Computed values

Formula  Symmetry  Case  Functional  Remark  Result
CuRuO3F  P-1  -  r2SCAN+U  -  electrons per atom (filled shells, F 2p) 5.6; band centre from the valence band top (filled shells, F 2p) -4.49 eV
Sc5MgAu4  P4/mmm  -  DFT-r2SCAN  -  width of hyperbolic range 0.00 eV; mean interband ε2 from 800 to 2500 nm 24
Pd3S  Cmcm  holes  r2SCAN + spin-orbit coupling  The undoped crystal's own electrons and holes change the coefficient by 10 μV/K or more up to 10²¹ per cm³ at 300 K, up to 10²¹ at 600 K and up to 10²¹ at 900 K, and the second set's often at heavier doping and lower temperature too. Those values, of which some even have their sign reversed, hang on the overlap, and on giving electrons and holes the same relaxation time. r2SCAN can close a real gap. HSE06 gives these bands no gap  highest power factor over relaxation time (300 K) 1.7 ×10¹⁰ W/(m K² s); highest power factor over relaxation time (600 K) 0.50 ×10¹⁰ W/(m K² s)
CsHoSiS4  P212121, No. 19  temp. 600 K  r2SCAN+rVV10  -  cubic forces at classical thermal displacements percent of harmonic 24; four phonon percent of heat carrying phonons scattering 17; tunnelling percent of conductivity 26
ZrSi3  Pmma, No. 51  -  DFT-r2SCAN  -  energy of formation -0.46 eV/atom
Li3InH6  P21/c, No. 14  -  DFT-r2SCAN  -  mean electron mass 0.64 m_e
C8H24Cl2N2O  C2/c  -  r2SCAN+rVV10  -  nearest neighbours (H–O) 0.98 Å; nearest neighbours (H–N) 1.03 Å; nearest neighbours (C–H) 1.09 Å; nearest neighbours (H–Cl) 2.11 Å
SiSeS  P-4m2, No. 115  -  rev-vdW-DF2  -  volume 22.6 Å³/atom
Bi3NiO6  P-1, No. 2  -  r2SCAN+U+rVV10  -  density 9.27 g/cm³; energy above competing phases 24 meV/atom
CaTi2O5  Pbam, No. 55  hydrogen in an interstitial position (H(i))  r2SCAN with HSE06 band edges  -  emission width at 300 K (hole capture at charge 0) 0.57 eV
ZrAuAl  Pnma  -  DFT-r2SCAN  -  mean spins with what they induce (Zr) 0.52 μB
Ba2MgPd2Al  Ibam, No. 72  -  r2SCAN+rVV10  -  field gradient Vzz (Ba) 2.89 ×10²¹ V/m²; field gradient's asymmetry (Ba) 0.22; quadrupole coupling size (Ba) 16.5 MHz; highest NQR line (Ba) 8.30 MHz; field gradient Vzz (Mg) -0.37 ×10²¹ V/m²; field gradient's asymmetry (Mg) 0.06
Rb2BiF6  P21/c  -  DFT-r2SCAN  -  electron mass (at 10° from the normal to the ab plane) 1.8 m_e; electron mass (along b) 2.0 m_e; electron mass (at 10° from a) 2.1 m_e
CrCmO4  I4122, No. 98  -  r2SCAN+U  -  effective density of valence states at 300 K 5.8e+20 per cm³; distance to the next valence band of its spin 0.00 eV; distance to the valence top of the other spin 2.24 eV
CaGdAgS3  C2/m  -  r2SCAN shifted to the HSE06 gap  -  calculated onset above band gap 0.87 eV; onset of direct absorption at 10 per μm 3.10 eV; direct absorption at 589 nm 0.034 per μm; efficiency of an ideal solar cell 0.5 μm thick by direct absorption 9.7 %
Mg2Cd3S2Se3  R3m, No. 160  using the Mg2Zn3S2Se3 cell parameters  DFT-r2SCAN  -  mean distance to the nearest neighbour 2.426 Å; mean distance from the Cd site to its 4 nearest neighbours 2.490 Å
PaPuSe4  P4/mmm, No. 123  -  r2SCAN+rVV10  -  colour CIELAB (L*) 68; colour CIELAB (a*) 2; colour CIELAB (b*) 9; colour CIELAB (C*) 9
Ge15P8Te3Se  Pm-3n  -  r2SCAN+rVV10  -  shear modulus 56 GPa; Young's modulus 138 GPa
C6H16Al2Cl4N2  P-1, No. 2  0.5 GPa  rVV10  -  hole mass (harmonic mean over directions) 2.605 m_e
KPrO2  R-3m, No. 166  -  DFT-r2SCAN  -  electronic permittivity 3.52; ionic permittivity 12.9; refractive index 1.88; birefringence 0.195; reflectance below the gap 0.093; electronic polarisability 7.92 Å³ per formula unit
CaMg2BiAs  P3m1, No. 156  -  r2SCAN+rVV10  -  energy above hull 38 meV/atom; cohesive energy 3.17 eV/atom; density 4.71 g/cm³; formation energy with spin-orbit coupling -0.866 eV/atom
NaAg2CuCl6  P1, No. 1  -  r2SCAN+U  -  mean Bader basin volume (Na) 9.4 Å³; mean Bader basin volume (Ag) 18.3 Å³; mean Bader basin volume (Cu) 11.4 Å³; mean Bader basin volume (Cl) 28.7 Å³
titanium disulfide (TiS2)  R-3m, No. 166  free holes  HSE06 + spin-orbit coupling  -  highest power factor over relaxation time (with a coefficient of at least 100 microvolt per K, 300 K) 10 ×10¹⁰ W/(m K² s)
BaPdAu2  R-3m, No. 166  -  DFT-r2SCAN  -  resistivity times mean free path along worst axis 41.5 ×10⁻¹⁶ Ω m²